Computed values

vdW-DF-cx gives trigonal Zr2Se3Te (P3m1) a cell volume (6 atoms) of 153.8 Å³.

r2SCAN+rVV10 predicts that tetragonal CaSnSe2 (P4/mmm) has a cell volume of 105.8 Å³, a number of atoms in the cell of 4 and a volume per atom of 26.45 Å³.

PBEsol predicts that Pt2IrAg (C2/m) has a unit cell volume of 120.7 Å³ and a number of atoms in the cell of 8.

r²SCAN gives tetragonal Ti2Ni2Au (P4/mbm) a unit cell volume (Z = 2) of 139.3 Å³ and a volume per atom of 13.93 Å³.

r²SCAN gives Li3YBi2Se6 (C2/m) a unit-cell volume (Z = 2) of 576.2 Å³ and a volume per atom of 24.01 Å³.

r²SCAN gives YOsSi (Pnma) a cell volume (12 atoms) of 214.7 Å³ and a volume per atom of 17.89 Å³.

r2SCANh predicts that monoclinic BeGa23Nb5PO48 (Cm) has a unit cell volume (Z = 2) of 1725 Å³ and a volume per atom of 11.06 Å³.

HSE06+D3 gives trigonal Bi2Sn2Te2S3 (P-3m1) a conventional cell volume (Z = 1) of 242.4 Å³.

LDA gives trigonal GaSi2HS (P3m1) a cell volume V (5 atoms) of 92.74 Å³.

PBE+D3 gives Ga3AlO6 (Cm) a unit cell volume of 210.1 Å³, a number of formula units Z of 2 and a volume per atom of 10.51 Å³.

r2SCAN+rVV10 predicts that monoclinic SbAsTe4 (P2_1) has a volume of the unit cell (12 atoms) of 386.5 Å³.

PBEsol predicts that orthorhombic NbMoCSi (Pmm2) has a unit cell volume (8 atoms) of 103.3 Å³ and a volume per atom of 12.92 Å³.

PBEsol gives tetragonal Pt2FePd5 (I4/mmm) a unit cell volume (Z = 2) of 230.4 Å³.

LDA predicts that rhombohedral Zn2TiSnO6 (R3) has a conventional cell volume (hexagonal axes, 30 atoms) of 315.7 Å³.

PBE gives tetragonal AuUSe (I4/mmm) a cell volume (12 atoms) of 276.1 Å³ and a volume per atom of 23.01 Å³.

LDA predicts that monoclinic CsRbCl8 (Pc) has a volume of the conventional unit cell of 540.7 Å³, a number of formula units Z of 2 and a volume per atom of 27.03 Å³.

r²SCAN gives monoclinic W3C2 (Pm) a unit cell volume (80 atoms) of 928.0 Å³.

PET-OMat-S (machine-learned potential) gives hexagonal Sc4GaC2Bi (P-6m2) a volume of the conventional unit cell of 146.1 Å³ and a number of formula units Z of 1.

r2SCAN+rVV10 predicts that C6H22Cl7N4Rh (C2/c) has a cell volume (160 atoms) of 1683 Å³.

r²SCAN predicts that orthorhombic TiSSe (Pnma) has a cell volume V of 261.3 Å³ and a number of formula units Z of 4.

rigid-ion Morse (force field) gives tetragonal GeTiO4 (P-42_1m) a unit cell volume (12 atoms) of 119.1 Å³.

PET-OMat-S (machine-learned potential) gives monoclinic Mg2AlVO6 (Cc) a unit cell volume of 471.4 Å³, a number of atoms in the cell of 40 and a volume per atom of 11.78 Å³.

r²SCAN predicts that tetragonal LaB2C2 (P4/mbm) has a conventional cell volume of 116.2 Å³ and a number of atoms in the cell of 10.

r²SCAN gives monoclinic PdPt2Ni4 (C2/m) a volume of the conventional unit cell (Z = 2) of 178.9 Å³.